[r2SCAN meta-GGA] ThCuAsO (space group P4/nmm, #129): Th 6d PDOS at E_F (states/eV/Th atom) = 0.023, Th 5f PDOS at E_F (states/eV/Th atom) = 0.022, Cu 3d PDOS at E_F (states/eV/Cu atom) = 0.020, As 4s PDOS at E_F (states/eV/As atom) = 0.00, As 4p PDOS at E_F (states/eV/As atom) = 0.042, O 2p PDOS at E_F (states/eV/O atom) = 0.003
[r2SCAN+rVV10] Sr3Ga2As4 (space group C2/c): rms displacement of Sr along the a axis at 298 K = 0.105 angstrom, square root of the b-axis mean-square displacement of Sr at 298 K = 0.098 angstrom, square root of the c-axis mean-square displacement (MSD) of Sr at 298 K = 0.127 angstrom, rms displacement of Ga along the a axis at 298 K = 0.097 angstrom, square root of the b-axis mean-square displacement of Ga at 298 K = 0.092 angstrom, square root of the c-axis mean-square displacement (MSD) of Ga at 298 K = 0.098 angstrom
[r2SCAN meta-GGA] Lu3(SeO3)4F (space group P63, #173): bulk elastic modulus = 52 GPa
[r2SCAN meta-GGA] LaMg5Ir2 (space group Immm, #71): bulk elastic modulus = 68 GPa